formula	symmetry	case	theory	calculated surface band gap [eV]
parawollastonite (calcium metasilicate)	P21/c, monoclinic	(10-2)-oriented surface, terminated by O (out of Ca2O) over 2 Ca (out of Ca2O) and O	r²SCAN	4.41
Ge2As2Te5	P-3m1	(0001) surface, ending in Te over As	r²SCAN+rVV10	0.28
CuZn2GaS4	I-42m	(101) surface, ending in half a plane of Cu over S	r²SCAN	1.75